Simulation summary

Formula, Space group, Functional, Result
lead aluminum zirconium oxide PbAl₂ZrO₆, P3̄m1, HSE06 hybrid DFT, cell volume (10 atoms) 121.8 Å³
InVO₄-V, -, DFT (PBEsol), cell volume 131.7 Å³; number of atoms in the cell 12
cubic double perovskite Sr₂MnMoO₆, Fm3̄m, r²SCAN+U, cell volume (Z = 4) 517.6 Å³
indium aluminum niobium telluride InAlNbTe₅, P2₁, r²SCAN+rVV10, cell volume 2129 Å³; number of formula units Z 8
Ca2Bi2O7, Fd-3m, r2SCAN meta-GGA, cell volume (88 atoms) 1248 Å³
Cu-Ga-Al compound Cu₃Ga₃Al₄, Im3̄m, r2SCAN meta-GGA, cell volume 627.6 Å³; number of atoms in the cell 40
Heusler Rh2CuSn, Fm-3m, DFT (PBEsol), cell volume (16 atoms) 230.3 Å³
In3S, R-3m, PET-OMAD-S (machine-learned potential), cell volume (hexagonal axes) 293.8 Å³; number of atoms in the cell 12
KAuGeS₃, P2₁/c, r²SCAN+rVV10, cell volume (48 atoms) 1190 Å³; volume per atom 24.79 Å³
body-centered cubic Mo, -, DFT-LDA, cell volume 30.01 Å³; number of atoms in the cell 2
Rb₂(NH₂)Cl, P2₁/m, r²SCAN+rVV10, cell volume 234.4 Å³; number of formula units Z 2
Mg₂SI₂, P3m1, r²SCAN+D3, cell volume 146.6 Å³; number of atoms in the cell 5
Cu₂HgGeS₂Se₂, Fmm2, SevenNet-0 (machine-learned potential), cell volume 710.1 Å³; number of atoms in the cell 32; volume per atom 22.19 Å³
TaSiC₂, P3m1, DFT (PBEsol), cell volume 145.5 Å³; number of formula units Z 3
MoGeO4, P-421m, r2SCAN meta-GGA, cell volume (12 atoms) 125.0 Å³
chalcopyrite LiAlTe₂, -, HSE06 hybrid DFT, cell volume 480.0 Å³; number of atoms in the cell 16
zirconium platinum antimonide Zr₂PtSb₃, P4̄m2, r²SCAN+rVV10, cell volume 133.4 Å³; number of formula units Z 1
PdNi₃GeSi, P2₁/m, DFT-LDA, cell volume 139.6 Å³; number of atoms in the cell 12; volume per atom 11.64 Å³
cadmium tin sulfide Cd₄SnS₅, I4/mmm, HSE06 hybrid DFT, cell volume (20 atoms) 422.1 Å³
cubic SrSnO3, Pm-3m, DFT (PBE), cell volume (Z = 1) 69.53 Å³; volume per atom 13.91 Å³
ordered GaP₀.₅As₀.₂₅Sb₀.₂₅, P4̄m2, DFT-LDA, cell volume 178.9 Å³; number of atoms in the cell 8
silver radium oxide AgRa₂O₃, C2/m, r2SCAN meta-GGA, cell volume (Z = 4) 473.5 Å³
nickel cadmium antimonide Ni₄CdSb, C2/m, r2SCAN meta-GGA, cell volume 160.8 Å³; number of atoms in the cell 12; volume per atom 13.40 Å³
lead gadolinium bismuth oxide Pb₄Gd₃BiO₁₄, R3̄m, r2SCAN meta-GGA, "cell volume (hexagonal axes, Z = 3) 941.2 Å³"